First-principles data

[HSE06 + SOC] Bi4In2S9 (P-3c1): undoped carriers of each sign (600 K) = 7.1e+15 per cm³, undoped carriers of each sign (900 K) = 2.5e+17 per cm³
[HSE06 + SOC] orthorhombic PtSnSe (Pca21): undoped carriers of each sign (600 K) = 7.2e+16 per cm³, undoped carriers of each sign (900 K) = 1.6e+18 per cm³
[r2SCAN + SOC] tetragonal SrCa4Te5 (I4/mmm): undoped carriers of each sign (900 K) = 2.1e+15 per cm³
[HSE06 + SOC] Ag2HgSiSe2S2 (C2): undoped carriers of each sign (900 K) = 2e+16 per cm³
[r2SCAN + SOC] open-framework Si (Si24) (Cmcm) (remark: The undoped crystal's own electrons and holes change the coefficient by 10 μV/K or more up to 10¹⁹ per cm³ at 900 K, and the second set's often at heavier doping and lower temperature too. Those values hang on the gap, and on giving electrons and holes the same relaxation time. r2SCAN usually makes a gap too narrow. HSE06 gives these bands a gap of 1.03 eV): undoped carriers of each sign (600 K) = 6.2e+16 per cm³, undoped carriers of each sign (900 K) = 1.1e+18 per cm³
[HSE06 + SOC] Cd3ZnO4 (Cmmm): undoped carriers of each sign (600 K) = 5.6e+15 per cm³, undoped carriers of each sign (900 K) = 2.2e+17 per cm³
[r2SCAN + SOC] Mg2Cd3TeS4 (I-4m2): undoped carriers of each sign (900 K) = 1.5e+16 per cm³
[r2SCAN + SOC] tetragonal Pd5GaAs (P4/mmm) (remark: The undoped crystal's own electrons and holes change the coefficient by 10 μV/K or more up to 10²⁰ per cm³ at 300 K, up to 10²¹ at 600 K and up to 10²¹ at 900 K, and the second set's often at heavier doping and lower temperature too. Those values hang on the overlap, and on giving electrons and holes the same relaxation time. r2SCAN can close a real gap): undoped carriers of each sign (300 K) = 1.5e+21 per cm³, undoped carriers of each sign (600 K) = 1.6e+21 per cm³, undoped carriers of each sign (900 K) = 1.6e+21 per cm³
[r2SCAN + SOC] tetragonal K2PdBr4 (P4/mmm) (remark: The undoped crystal's own electrons and holes change the coefficient by 10 μV/K or more up to 10¹⁸ per cm³ at 900 K, and the second set's often at heavier doping and lower temperature too. Those values hang on the gap, and on giving electrons and holes the same relaxation time. r2SCAN usually makes a gap too narrow. HSE06 gives these bands a gap of 2.42 eV): undoped carriers of each sign (900 K) = 1.6e+17 per cm³
[HSE06 + SOC] orthorhombic CuSi2P3 (Imm2): undoped carriers of each sign (300 K) = 1.1e+17 per cm³, undoped carriers of each sign (600 K) = 4.1e+18 per cm³, undoped carriers of each sign (900 K) = 1.8e+19 per cm³
[r2SCAN + SOC] trigonal Cu3PO4 (P-3m1) (remark: The undoped crystal's own electrons and holes change the coefficient by 10 μV/K or more up to 10¹⁹ per cm³ at 600 K and up to 10²⁰ at 900 K, and the second set's often at heavier doping and lower temperature too. Those values, of which some even have their sign reversed, hang on the gap, and on giving electrons and holes the same relaxation time. r2SCAN usually makes a gap too narrow. HSE06 gives these bands a gap of 1.96 eV): undoped carriers of each sign (600 K) = 5.3e+17 per cm³, undoped carriers of each sign (900 K) = 9.7e+18 per cm³
[r2SCAN + SOC] orthorhombic TiCoP (Pnma) (remark: The undoped crystal's own electrons and holes change the coefficient by 10 μV/K or more up to 10²¹ per cm³ at 300 K, up to 10²¹ at 600 K and up to 10²¹ at 900 K, and the second set's often at heavier doping and lower temperature too. Those values, of which some even have their sign reversed, hang on the overlap, and on giving electrons and holes the same relaxation time. r2SCAN can close a real gap. HSE06 gives these bands no gap): undoped carriers of each sign (300 K) = 2.8e+20 per cm³, undoped carriers of each sign (600 K) = 5.6e+20 per cm³, undoped carriers of each sign (900 K) = 9.9e+20 per cm³
[HSE06 + SOC] tetragonal Cd4ZnO5 (I4): undoped carriers of each sign (600 K) = 2.9e+15 per cm³, undoped carriers of each sign (900 K) = 1.7e+17 per cm³
[r2SCAN + SOC] trigonal Pd3V2S8 (P-3m1) (remark: The undoped crystal's own electrons and holes change the coefficient by 10 μV/K or more up to 10¹⁹ per cm³ at 900 K, and the second set's often at heavier doping and lower temperature too. Those values hang on the gap, and on giving electrons and holes the same relaxation time. r2SCAN usually makes a gap too narrow. HSE06 gives these bands a gap of 1.71 eV): undoped carriers of each sign (600 K) = 2e+16 per cm³, undoped carriers of each sign (900 K) = 1e+18 per cm³
[HSE06 + SOC] monoclinic Ag2HgGeTe2S2 (C2): undoped carriers of each sign (600 K) = 9.3e+15 per cm³, undoped carriers of each sign (900 K) = 2.5e+17 per cm³
[r2SCAN + SOC] cubic GeAs4Se8 (F-43m) (remark: The undoped crystal's own electrons and holes change the coefficient by 10 μV/K or more up to 10¹⁸ per cm³ at 600 K and up to 10¹⁹ at 900 K, and the second set's often at heavier doping and lower temperature too. Those values, of which some even have their sign reversed, hang on the gap, and on giving electrons and holes the same relaxation time. r2SCAN usually makes a gap too narrow. HSE06 gives these bands a gap of 0.85 eV): undoped carriers of each sign (300 K) = 7.4e+14 per cm³, undoped carriers of each sign (600 K) = 4.5e+17 per cm³, undoped carriers of each sign (900 K) = 5.3e+18 per cm³